Computed values

With PBEsol+DMFT, we obtain for Hf2PdSb3 (P-4m2) an electronic heat capacity coefficient γ of 6.666 mJ/(mol K²).
Calculations on amorphous Sn73Al27 oxide with r2SCAN+rVV10 (remark: a learned potential made the glass) yield a vibrational entropy at 300 K of 2.14 k_B per atom and a zero-point energy of 74.4 meV/atom.
Calculations on Ti2MoIr (Fm-3m) with r2SCAN yield an energy above hull of 0.0 meV/atom, a cohesive energy of 6.21 eV/atom, a states at Fermi level of 0.94 per eV per atom, an unenhanced Sommerfeld coefficient of 8.84 mJ/(mol K²), a density of 10.59 g/cm³ and a formation energy with spin-orbit coupling of -0.685 eV/atom.
Calculations on Mg2Ni9O13 (C2/m) with r2SCAN+U yield an energy above hull of 85 meV/atom, a states at Fermi level of 0.33 per eV per atom, an unenhanced Sommerfeld coefficient of 18.5 mJ/(mol K²) and a density of 5.90 g/cm³.
Calculations on Y2AgF7 (R-3m) with r2SCAN yield an isochoric heat capacity (50 K) of 56 J/(mol K), an isochoric heat capacity (100 K) of 122 J/(mol K), an isochoric heat capacity (200 K) of 193 J/(mol K), an isochoric heat capacity (298 K) of 219 J/(mol K), an isochoric heat capacity (600 K) of 241 J/(mol K) and an isochoric heat capacity (1000 K) of 246 J/(mol K).
With r2SCAN, we obtain for Mg3Ga11 (Immm) an energy above hull of 87 meV/atom, a cohesive energy of 2.61 eV/atom, a states at Fermi level of 0.33 per eV per atom, an unenhanced Sommerfeld coefficient of 10.9 mJ/(mol K²) and a density of 5.41 g/cm³.
Calculations on Ba2In17 (R-3m) with r2SCAN yield an energy above hull of 70 meV/atom, a cohesive energy of 2.57 eV/atom, a states at Fermi level of 0.42 per eV per atom, an unenhanced Sommerfeld coefficient of 18.6 mJ/(mol K²) and a density of 6.80 g/cm³.
Calculations on La10Sn3Ge3 (P-62m) with r2SCAN yield an energy above hull of 54 meV/atom, a cohesive energy of 4.60 eV/atom, a states at Fermi level of 0.68 per eV per atom, an unenhanced Sommerfeld coefficient of 25.6 mJ/(mol K²), a density of 6.27 g/cm³ and a formation energy with spin-orbit coupling of -0.810 eV/atom.
With r2SCAN, we obtain for MnCo2 (Cmmm) an energy above hull of 0.0 meV/atom, a cohesive energy of 4.38 eV/atom, a states at Fermi level of 0.24 per eV per atom, an unenhanced Sommerfeld coefficient of 1.71 mJ/(mol K²) and a density of 8.22 g/cm³.
With PBEsol, we obtain for ScInN2 (Pmmm) a lowest optical phonon at the zone centre (negative if imaginary) of 102.8 cm⁻¹, a mean linear thermal expansion coefficient at 300 K of 9.356 10⁻⁶/K, a mean Grüneisen parameter at 300 K of 1.953, a heat capacity at constant pressure at 300 K of 81.96 J/(mol K) and an entropy at 298.15 K of 81.24 J/(mol K).
With r2SCAN+rVV10, we obtain for non-crystalline Al0.49Si0.28Hf0.23O1.755 (remark: a learned potential made the glass) a vibrational entropy at 300 K of 1.83 k_B per atom and a zero-point energy of 89.2 meV/atom.
When SiSe2 (phase not stated) is measured, the standard entropy is 94.2 J/(mol K) (298 K). Calculations on SiSe2 (P2_1/c) with r2SCAN+rVV10 yield a vibrational entropy (50 K) of 17.1 J/(mol K), a vibrational entropy (100 K) of 39.9 J/(mol K), a vibrational entropy (200 K) of 74.7 J/(mol K), a vibrational entropy (298 K) of 99.6 J/(mol K), a vibrational entropy (600 K) of 148.5 J/(mol K) and a vibrational entropy (1000 K) of 186.0 J/(mol K).
With r2SCAN, we obtain for Ru2Rh6Pt (C2/m) an energy above hull of 23 meV/atom, a cohesive energy of 5.65 eV/atom, a states at Fermi level of 1.07 per eV per atom, an unenhanced Sommerfeld coefficient of 22.77 mJ/(mol K²), a density of 13.54 g/cm³ and a formation energy with spin-orbit coupling of 0.002 eV/atom.
Calculations on PdNb2O6 (C2/c) with r2SCAN yield an isochoric heat capacity (50 K) of 23.4 J/(mol K), an isochoric heat capacity (100 K) of 67.5 J/(mol K), an isochoric heat capacity (200 K) of 135.0 J/(mol K), an isochoric heat capacity (298 K) of 170.1 J/(mol K), an isochoric heat capacity (600 K) of 207.0 J/(mol K) and an isochoric heat capacity (1000 K) of 217.8 J/(mol K).
Calculations on La3Cr2N6 (I4/mmm) with PBEsol+DMFT yield an electronic heat capacity coefficient γ of 22.56 mJ/(mol K²).
Calculations on SiB2O5 (Pbam) with r2SCAN, harmonic yield a ratio of the lowest phonon gap's upper edge to its lower (1 if there is no gap) by r2SCAN of 1.05, a zero-point energy by r2SCAN of 121.4 meV per atom and a vibrational entropy at 298 K by r2SCAN of 63.2 J/(mol K).